crystal & space group & theory & remark & magnetic moment per formula unit [μB] \\
\hline
Pd7Pb & P4/mmm & DFT-PBE & - & 0.00 \\
Ba2CrNbSO5 & I4mm & AM05 & not the ground state & 3.0 \\
HfFeIr4Zn2 & P4/mmm & DFT (r2SCAN) & - & 4.2 \\
EuAg2NiC16N12 & Pm & r²SCAN+rVV10 & the magnetic order is undecided & 7.00 \\
Tl3SrInTe3 & Fmm2 & r²SCAN+rVV10 & - & 0.00 \\
α-bismuth tantalate & - & hybrid DFT (HSE06) & - & 0.00 \\
FeAl2B2 & P4/mbm & DFT (r2SCAN) & - & 0.00 \\
Sr6ZnGa2 & Immm & DFT (r2SCAN) & - & 0.22 \\